Computed values

When NbLi₄O₄ (I4/m) is calculated with r2SCAN meta-GGA (remark: has imaginary modes), the most imaginary phonon frequency is -283 cm-1.

We ran r2SCAN meta-GGA on Ta₃PuO₁₀ (Fddd) and found that its energy above hull is 0.0 meV/atom, its cohesive energy is 7.09 eV/atom, its density is 8.25 g/cm³ and its formation energy with spin-orbit coupling is -3.132 eV/atom.